First-principles data

compound, space group, theory, remark, "E_mix (ref. NaF and NaBr, both Fm-3m) [meV per atom]"
Na4Br3F, Pm-3m, DFT-PBE, doubtful: the cell and its end members may not have kept one structure, 117.7